With r²SCAN, we obtain for cubic Co10AlB3 (space group Fm-3m, No. 225) a d ln M/d ln V of 1.09 and a bulk modulus of 226 GPa.

With r²SCAN, we obtain for cubic TaFeRu2 (space group Fm-3m, No. 225) a d ln M/d ln V of 0.45 and a bulk modulus of 253 GPa.

With r²SCAN, we obtain for tetragonal EuRu2P2 (space group I4/mmm, No. 139) a d ln M/d ln V of 0.02 and a bulk modulus of 68.5 GPa.

With r²SCAN, we obtain for orthorhombic Sc6FeCo5 (space group Immm, No. 71) a d ln M/d ln V of 1.65 and a bulk modulus of 97.4 GPa.

Calculations on tetragonal AgRuO4 (space group I-4, No. 82) with r²SCAN yield a d ln M/d ln V of 0.48 and a bulk modulus of 13.3 GPa.

With r²SCAN, we obtain for tetragonal TiPdBi (space group I4/mmm, No. 139) a d ln M/d ln V of -0.09 and a bulk modulus of 89.6 GPa.

With r²SCAN, we obtain for cubic GdTl3 (space group Pm-3m, No. 221) a d ln M/d ln V of 0.10 and a bulk modulus of 53.3 GPa.

With r²SCAN, we obtain for orthorhombic YCoNi (space group Imma, No. 74) a d ln M/d ln V of 1.91 and a bulk modulus of 111 GPa.